Computed values

## Sr3CrN3 (Cmcm)
r2SCAN shifted to the HSE06 gap results
theoretical onset–gap separation (E_onset − E_gap): 0.00 eV
E_onset (direct absorption, α = 10/μm): 1.93 eV
direct optical absorption coefficient α at λ = 589 nm: 9.6 per μm
ideal solar cell efficiency η (thickness L = 0.5 μm, direct absorption): 31.7 %

## CoTiI6 (C2/m)
r2SCAN+U+rVV10 shifted to the HSE06 gap results
theoretical onset–gap separation (E_onset − E_gap): 0.19 eV
E_onset (direct absorption, α = 10/μm): 1.99 eV
direct optical absorption coefficient α at λ = 589 nm: 24 per μm
ideal solar cell efficiency η (thickness L = 0.5 μm, direct absorption): 23.7 %

## YGaIrO6 (P-31c)
r2SCAN shifted to the HSE06 gap results
theoretical onset–gap separation (E_onset − E_gap): 0.27 eV
E_onset (direct absorption, α = 10/μm): 2.16 eV
direct optical absorption coefficient α at λ = 589 nm: 5.4 per μm
ideal solar cell efficiency η (thickness L = 0.5 μm, direct absorption): 19.5 %

## CaMn2Si4O12 (P1)
r2SCAN+U shifted to the HSE06 gap results
theoretical onset–gap separation (E_onset − E_gap): 0.06 eV
E_onset (direct absorption, α = 10/μm): 5.02 eV
direct optical absorption coefficient α at λ = 589 nm: 0.00 per μm
ideal solar cell efficiency η (thickness L = 0.5 μm, direct absorption): 8.9 %